We ran HSE06 + spin-orbit coupling on n-type carriers in BaZn3V2O8(OH)2 in R-3m and found that its absolute Seebeck coefficient S(T = 900 K) at doping level N = 1e+18 cm⁻³ is -798 μV K⁻¹, its absolute Seebeck coefficient S(T = 900 K) at doping level N = 1e+19 cm⁻³ is -599 μV K⁻¹, its absolute Seebeck coefficient S(T = 900 K) at doping level N = 1e+20 cm⁻³ is -401 μV K⁻¹ and its absolute Seebeck coefficient S(T = 900 K) at doping level N = 1e+21 cm⁻³ is -202 μV K⁻¹.

We ran r2SCAN + spin-orbit coupling on n-type carriers in W2SeS3 in Pm (remark: The undoped crystal's own electrons and holes change the coefficient by 10 μV/K or more up to 10¹⁸ per cm³ at 900 K, and the second set's often at heavier doping and lower temperature too. Those values hang on the gap, and on giving electrons and holes the same relaxation time. r2SCAN usually makes a gap too narrow. HSE06 gives these bands a gap of 1.39 eV) and found that its absolute Seebeck coefficient S(T = 900 K) at doping level N = 1e+18 cm⁻³ is -658 μV K⁻¹, its absolute Seebeck coefficient S(T = 900 K) at doping level N = 1e+19 cm⁻³ is -513 μV K⁻¹, its absolute Seebeck coefficient S(T = 900 K) at doping level N = 1e+20 cm⁻³ is -322 μV K⁻¹ and its absolute Seebeck coefficient S(T = 900 K) at doping level N = 1e+21 cm⁻³ is -162 μV K⁻¹.

When n-type carriers in AgInGa4Te8 in C2 is calculated with r2SCAN + spin-orbit coupling (remark: The undoped crystal's own electrons and holes change the coefficient by 10 μV/K or more up to 10¹⁸ per cm³ at 600 K and up to 10¹⁹ at 900 K, and the second set's often at heavier doping and lower temperature too. Those values hang on the gap, and on giving electrons and holes the same relaxation time. r2SCAN usually makes a gap too narrow. HSE06 gives these bands a gap of 0.75 eV), the absolute Seebeck coefficient S(T = 900 K) at doping level N = 1e+18 cm⁻³ is -223 μV K⁻¹, the absolute Seebeck coefficient S(T = 900 K) at doping level N = 1e+19 cm⁻³ is -278 μV K⁻¹ and the absolute Seebeck coefficient S(T = 900 K) at doping level N = 1e+20 cm⁻³ is -139 μV K⁻¹.

When holes in NaPF6 in Fm-3m is calculated with HSE06 + spin-orbit coupling (remark: The holes are so heavy that they may hop rather than move in bands, which the calculation assumes), the absolute Seebeck coefficient S(T = 900 K) at doping level N = 1e+18 cm⁻³ is 918 μV K⁻¹, the absolute Seebeck coefficient S(T = 900 K) at doping level N = 1e+19 cm⁻³ is 720 μV K⁻¹, the absolute Seebeck coefficient S(T = 900 K) at doping level N = 1e+20 cm⁻³ is 521 μV K⁻¹ and the absolute Seebeck coefficient S(T = 900 K) at doping level N = 1e+21 cm⁻³ is 322 μV K⁻¹.

When holes in BaBiSe2F in P4/nmm is calculated with HSE06 + spin-orbit coupling, the absolute Seebeck coefficient S(T = 900 K) at doping level N = 1e+18 cm⁻³ is -208 μV K⁻¹, the absolute Seebeck coefficient S(T = 900 K) at doping level N = 1e+19 cm⁻³ is 30 μV K⁻¹, the absolute Seebeck coefficient S(T = 900 K) at doping level N = 1e+20 cm⁻³ is 258 μV K⁻¹ and the absolute Seebeck coefficient S(T = 900 K) at doping level N = 1e+21 cm⁻³ is 116 μV K⁻¹.

We ran HSE06 + spin-orbit coupling on n-type carriers in La4N2S3 in C2/m and found that its absolute Seebeck coefficient S(T = 900 K) at doping level N = 1e+18 cm⁻³ is -662 μV K⁻¹, its absolute Seebeck coefficient S(T = 900 K) at doping level N = 1e+19 cm⁻³ is -463 μV K⁻¹, its absolute Seebeck coefficient S(T = 900 K) at doping level N = 1e+20 cm⁻³ is -265 μV K⁻¹ and its absolute Seebeck coefficient S(T = 900 K) at doping level N = 1e+21 cm⁻³ is -76 μV K⁻¹.

When n-type carriers in zinc tungstate in P2/c is calculated with r2SCAN + spin-orbit coupling, the absolute Seebeck coefficient S(T = 900 K) at doping level N = 1e+18 cm⁻³ is -726 μV K⁻¹, the absolute Seebeck coefficient S(T = 900 K) at doping level N = 1e+19 cm⁻³ is -528 μV K⁻¹, the absolute Seebeck coefficient S(T = 900 K) at doping level N = 1e+20 cm⁻³ is -332 μV K⁻¹ and the absolute Seebeck coefficient S(T = 900 K) at doping level N = 1e+21 cm⁻³ is -155 μV K⁻¹.

When free holes in Sr2CaMoO6 in Fm-3m is calculated with HSE06 + spin-orbit coupling, the absolute Seebeck coefficient S(T = 900 K) at doping level N = 1e+18 cm⁻³ is 848 μV K⁻¹, the absolute Seebeck coefficient S(T = 900 K) at doping level N = 1e+19 cm⁻³ is 650 μV K⁻¹, the absolute Seebeck coefficient S(T = 900 K) at doping level N = 1e+20 cm⁻³ is 451 μV K⁻¹ and the absolute Seebeck coefficient S(T = 900 K) at doping level N = 1e+21 cm⁻³ is 253 μV K⁻¹.

When n-type carriers in Ca6Si2O in Fm-3m is calculated with r2SCAN + spin-orbit coupling (remark: The undoped crystal's own electrons and holes change the coefficient by 10 μV/K or more up to 10¹⁸ per cm³ at 600 K and up to 10¹⁹ at 900 K, and the second set's often at heavier doping and lower temperature too. Those values hang on the gap, and on giving electrons and holes the same relaxation time. r2SCAN usually makes a gap too narrow. HSE06 gives these bands a gap of 0.73 eV), the absolute Seebeck coefficient S(T = 900 K) at doping level N = 1e+18 cm⁻³ is -224 μV K⁻¹, the absolute Seebeck coefficient S(T = 900 K) at doping level N = 1e+19 cm⁻³ is -230 μV K⁻¹, the absolute Seebeck coefficient S(T = 900 K) at doping level N = 1e+20 cm⁻³ is -158 μV K⁻¹ and the absolute Seebeck coefficient S(T = 900 K) at doping level N = 1e+21 cm⁻³ is -86 μV K⁻¹.

When n-type carriers in samarium oxybromide in P4/nmm is calculated with r2SCAN + spin-orbit coupling, the absolute Seebeck coefficient S(T = 900 K) at doping level N = 1e+18 cm⁻³ is -765 μV K⁻¹, the absolute Seebeck coefficient S(T = 900 K) at doping level N = 1e+19 cm⁻³ is -567 μV K⁻¹, the absolute Seebeck coefficient S(T = 900 K) at doping level N = 1e+20 cm⁻³ is -374 μV K⁻¹ and the absolute Seebeck coefficient S(T = 900 K) at doping level N = 1e+21 cm⁻³ is -200 μV K⁻¹.

When electrons in cubic TiS2 in Fd-3m is calculated with HSE06 + spin-orbit coupling, the absolute Seebeck coefficient S(T = 900 K) at doping level N = 1e+19 cm⁻³ is -89 μV K⁻¹, the absolute Seebeck coefficient S(T = 900 K) at doping level N = 1e+20 cm⁻³ is -170 μV K⁻¹ and the absolute Seebeck coefficient S(T = 900 K) at doping level N = 1e+21 cm⁻³ is -79 μV K⁻¹.

We ran r2SCAN + spin-orbit coupling on n-type carriers in LiNbO3-type zinc metatitanate in R3c and found that its absolute Seebeck coefficient S(T = 900 K) at doping level N = 1e+18 cm⁻³ is -898 μV K⁻¹, its absolute Seebeck coefficient S(T = 900 K) at doping level N = 1e+19 cm⁻³ is -700 μV K⁻¹, its absolute Seebeck coefficient S(T = 900 K) at doping level N = 1e+20 cm⁻³ is -501 μV K⁻¹ and its absolute Seebeck coefficient S(T = 900 K) at doping level N = 1e+21 cm⁻³ is -302 μV K⁻¹.